crystal, space group, method, result
Cs2SnO2Se, Cmcm, r²SCAN+rVV10, volume of the unit cell (Z = 4) 609.1 Å³
Cu5Ge2S7, C2, PBE, volume of the unit cell (Z = 2) 522.2 Å³
potassium scandium ruthenium oxide (K2ScRuO6), "Amm2, orthorhombic", PBEsol, volume of the unit cell (20 atoms) 306.0 Å³
In3PAs2, Pmm2, PBEsol, volume of the unit cell (Z = 2) 326.9 Å³; volume per atom 27.24 Å³
Y-Cu-Au compound Y3Cu2Au, "P4/mmm, tetragonal", HSE06, volume of the unit cell 132.0 Å³; number of atoms in the cell 6; volume per atom 22.00 Å³
layered perovskite MoO4Sr2, "I4/mmm, tetragonal", PBE, volume of the unit cell (14 atoms) 201.3 Å³; volume per atom 14.38 Å³
Sr-Mg-Pt-Pb compound SrMg2PtPb, "Fmm2, orthorhombic", PBEsol, volume of the unit cell 495.7 Å³; number of formula units Z 4; volume per atom 24.79 Å³
rock-salt PbSe, "Fm-3m, cubic", r²SCAN, volume of the unit cell (8 atoms) 235.7 Å³
tantalum tungsten arsenide (TaWAs2), "Pmm2, orthorhombic", PBEsol, volume of the unit cell 65.72 Å³; number of formula units Z 1
Hf-Sc-Ni compound HfSc3Ni2, "Fmm2, orthorhombic", r²SCAN, volume of the unit cell (Z = 4) 448.5 Å³
Mo2SSe3, C2/m, r²SCAN+rVV10, volume of the unit cell (24 atoms) 479.0 Å³
C4H8N10O8, "P-1, triclinic", BLYP+D3, volume of the unit cell 279.9 Å³; number of formula units Z 1